First-principles data

compound	space group	functional	remark	result
K2TlSbI6	R3	r2SCAN+rVV10	-	volume 45 Å3/atom
CsAgCdO2	#67	r²SCAN	-	hull distance 73 meV atom⁻¹; cohesive energy 3.01 eV/atom; calculated density 6.04 g cm⁻³
P-3m1 CaMg2As2(0001) on P63/mmc MoSe2(0001)	-	r2SCAN+rVV10 with HSE06 band edges	-	valence band offset ΔEv (positive if lower in MoSe2) 0.99 eV; conduction band offset ΔEc (positive if lower in MoSe2) 1.43 eV
AuSn2As3	#9	r2SCAN+SOC	The undoped crystal's own electrons and holes change the coefficient by 10 μV/K or more up to 10²⁰ per cm³ at 300 K, up to 10²⁰ at 600 K and up to 10²¹ at 900 K, and the second set's often at heavier doping and lower temperature too. Those values, of which some even have their sign reversed, hang on the overlap, and on giving electrons and holes the same relaxation time. r2SCAN can close a real gap. HSE06 gives these bands no gap	undoped σ/τ along the least conducting axis at 300 K 17 ×10¹⁸ per Ω m s; undoped σ/τ along the least conducting axis at 600 K 21 ×10¹⁸ per Ω m s; undoped σ/τ along the least conducting axis at 900 K 28 ×10¹⁸ per Ω m s